DFT results

MACE-MPA-0 (machine-learned potential) run on tetragonal Rh2ZnSi [P4/mmm] finished: formation enthalpy = -0.70 eV/atom
vdW-DF-cx run on Zr2Cd [P63/mmc] finished: calculated band gap = 0.00 eV
DFT-r2SCAN run on orthorhombic Ca2LaGe4 [Immm] finished: reflectance at 450 nm = 43 %, reflectance at 550 nm = 38 %, reflectance at 633 nm = 31 %, reflectance at 650 nm = 33 %
MS-PBEl run on cubic Sc6Sn2O(111) slab [Fm-3m], 20.5-Å-thick slab finished: workfunction = 3.76 eV
DFT-r2SCAN run on Ti4N3 [Pm-3m] finished: total magnetic moment per atom = 0.17 μ_B/atom
r²SCAN+U run on MnCmTeO6 [C2/c] finished: max. atomic-sphere spin moment m_s = 6.43 Bohr magnetons, energy of the most stable non-altermagnetic spin configuration with respect to the most stable altermagnetic one = -2.2 meV per magnetic atom
r²SCAN+U run on monoclinic KTl2Co2F7 [C2] finished: DOS effective mass m_d* of the conduction band = 2.3 m0, conduction-band effective DOS at 300 K = 8.9e+19 per cm³, splitting between the lowest CB and the next like-spin CB = 0.01 eV, effective hole mass = 34 m0, hole DOS mass m_dh = 19 m0, effective density of states for holes at T = 300 K = 2.1e+21 per cm³
DFT-r2SCAN run on tetragonal La2Ni3Sb4 [P-4m2] finished: volume per atom = 22.5 A^3/atom
DFT-r2SCAN run on tetragonal EuIr2Ge2 [I4/mmm] finished: unscreened plasma energy of the conduction electrons = 3.80 eV, minimum unscreened plasma energy over polarizations = 3.20 eV, lowest plasmon energy ħω_pl = 15.35 eV, absorptance averaged over the solar spectrum in the opaque limit = 50 %, daylight transmission at 10 nm thickness = 33 %, spectral width of the indefinite-permittivity range = 0.00 eV
r²SCAN+D3(BJ)-ATM run on Ru3CuAl4 [P4/mmm], neutral Ru vacancy (site 1 of 3), 32-atom cell, from the pure elements finished: ΔE_f = 1.58 eV
r²SCAN+rVV10 run on monoclinic K2NaInI4 [P2/m] finished: calculated band gap = 3.01 eV
r²SCAN+rVV10 run on orthorhombic CsTbCdTe3 [Cmcm] finished: maximum phonon frequency = 173 cm^-1, frequency of the highest longitudinal optical (LO) mode at the Γ point = 173 cm^-1, first moment of the normalized phonon density of states = 89 cm^-1, Debye temperature from the mean phonon frequency = 170 K, width of the largest phonon bandgap = 0 cm^-1, ZPVE = 16.5 meV atom⁻¹
r²SCAN+SOC run on monoclinic La2Co2P2N [C2/m] finished: μ_orb of N (spins ∥ b) = 0.003 Bohr magnetons
r²SCAN+rVV10 run on tetragonal AuAl5Te8 [P-42m], at a temperature of 300 K finished: phonon frequency below which 50% of the heat is carried = 51 cm^-1, phonon frequency below which 90% of the heat is carried = 137 cm^-1
DFT-r2SCAN run on tetragonal Pd2RhSn [I-4m2] finished: ρλ product along the least favorable axis = 13.5 ×10⁻¹⁶ Ω m²
DFT (LDA) run on tetragonal Cr2As(001) slab [P4/nmm], 12.4-Å-thick slab finished: total magnetic moment per atom = 0.39 μ_B/atom